LaAgAu [Cmcm] was studied in r2SCAN meta-GGA, where its unit cell volume equals 289.4 Å³ and its number of atoms in the cell equals 12. CoRh2GeO6 [R3] was studied in r²SCAN+U, where its unit cell volume (hexagonal axes) equals 306.9 Å³ and its number of atoms in the cell equals 30. MgCd2O3 [Immm] was studied in r2SCAN meta-GGA, where its unit cell volume equals 142.7 Å³ and its number of formula units Z equals 2. Within MACE-MPA-0 (machine-learned potential), MoCo3Si4 [R3] is found to have a unit cell volume (hexagonal axes, 24 atoms) of 283.4 Å³. Within r2SCAN meta-GGA, TiCrC2 [R-3m] is found to have a unit cell volume (hexagonal axes) of 113.2 Å³ and a number of atoms in the cell of 12. Mg3ZnGa2P2N8 [P1] was studied in PET-OMAD-S+D3(BJ) (machine-learned potential), where its unit cell volume equals 171.1 Å³ and its number of formula units Z equals 1. MnCo2 [P4/mmm] was studied in r2SCAN meta-GGA, where its unit cell volume equals 69.96 Å³ and its number of atoms in the cell equals 6. Within GGA-PBEsol, Sr2CaIrS6 [P21/c] is found to have a unit cell volume (20 atoms) of 435.7 Å³ and a volume per atom of 21.78 Å³. Within GGA-PBEsol, CdHg2Cu2Te5 [R3m] is found to have a unit cell volume (hexagonal axes, Z = 3) of 893.7 Å³ and a volume per atom of 29.79 Å³. Cd3HgS4 [P3m1] was studied in Stillinger-Weber (force field), where its unit cell volume equals 199.3 Å³ and its number of formula units Z equals 1. PtZnIn2 [P63/mmc] was studied in r2SCAN meta-GGA, where its unit cell volume equals 154.7 Å³ and its number of formula units Z equals 2. Zn2SiO4 [R-3] was studied in BLYP, where its unit cell volume (hexagonal axes) equals 1664 Å³ and its number of atoms in the cell equals 126. Within r²SCAN+rVV10, CsCe2Se6 [Immm] is found to have a unit cell volume (18 atoms) of 552.6 Å³. Ba3Sc4O9 [R-3m] was studied in r2SCAN meta-GGA, where its unit cell volume (hexagonal axes, 48 atoms) equals 691.2 Å³. Cd3S2Te [P63mc] was studied in SevenNet-0 (machine-learned potential), where its unit cell volume equals 352.3 Å³, its number of atoms in the cell equals 12 and its volume per atom equals 29.36 Å³. CaRh4Be2Ge2 [I4/mmm] was studied in r2SCAN meta-GGA, where its unit cell volume equals 261.7 Å³, its number of formula units Z equals 2 and its volume per atom equals 14.54 Å³. Within GGA-PBEsol, YNbSn [P4/nmm] is found to have a unit cell volume (6 atoms) of 139.0 Å³. Within PET-MAD-S 1.6 (machine-learned potential), ZnSc2GeN4 [I-4] is found to have a unit cell volume of 205.0 Å³, a number of atoms in the cell of 16 and a volume per atom of 12.81 Å³. Within GGA-PBEsol, SnCd4S3Se2 [R3m] is found to have a unit cell volume (hexagonal axes, 30 atoms) of 824.1 Å³ and a volume per atom of 27.47 Å³. Within GGA-PBEsol, YIn2Ga2P5 [Immm] is found to have a unit cell volume (Z = 2) of 386.7 Å³. Within r2SCAN meta-GGA, Fe3GaGe2 [P6/mmm] (remark: doubtful) is found to have a unit cell volume (6 atoms) of 87.85 Å³. Hf2PdSi2 [Immm] was studied in r2SCAN meta-GGA, where its unit cell volume (10 atoms) equals 164.8 Å³. Cu4Al [R-3m] was studied in GGA-PBE, where its unit cell volume (hexagonal axes) equals 190.6 Å³, its number of atoms in the cell equals 15 and its volume per atom equals 12.70 Å³. SrCaSn2O6 [Fm-3m] was studied in GGA-PBEsol, where its unit cell volume equals 529.1 Å³, its number of formula units Z equals 4 and its volume per atom equals 13.23 Å³. TaNb3S5Te3 [P3m1] was studied in rev-vdW-DF2, where its unit cell volume (12 atoms) equals 262.9 Å³ and its volume per atom equals 21.91 Å³. Within PET-OMat-S (machine-learned potential), InGa2BP4 [R3m] is found to have a unit cell volume (hexagonal axes) of 474.7 Å³ and a number of atoms in the cell of 24. anatase titanium dioxide [I41/amd] was studied in GGA-PBE, where its unit cell volume equals 140.3 Å³ and its number of atoms in the cell equals 12. Y2Mo4O15 [P21/c] was studied in BLYP, where its unit cell volume equals 737.9 Å³ and its number of formula units Z equals 2. Within r²SCAN+rVV10, YSbTe4 [P4/nmm] is found to have a unit cell volume of 359.4 Å³, a number of atoms in the cell of 12 and a volume per atom of 29.95 Å³. SrCaAsN [Cmcm] was studied in r2SCAN meta-GGA, where its unit cell volume (16 atoms) equals 348.2 Å³. Within HSE06 hybrid DFT, Mg2SbAsTe4Br2 [Cm] is found to have a unit cell volume (20 atoms) of 632.5 Å³. Zr2Pt2In [P42/mnm] was studied in r2SCAN meta-GGA, where its unit cell volume equals 388.4 Å³, its number of atoms in the cell equals 20 and its volume per atom equals 19.42 Å³.